compound, space group, method, lowest q = 0 optical phonon frequency ν_opt (minus sign if imaginary) [1/cm]
In5Al2As4Bi3, R3m, SevenNet-l3i5 (machine-learned potential), 16.81